Simulation summary

tetragonal CuIn₂MnSe₄ (I4̄2m, No. 121)
functional: r2SCAN+rVV10
occupation n_5p per In atom: 1.5
occupation n_4p per Se atom: 4.7
occupied Se 4p band center relative to the Fermi level: -4.69 eV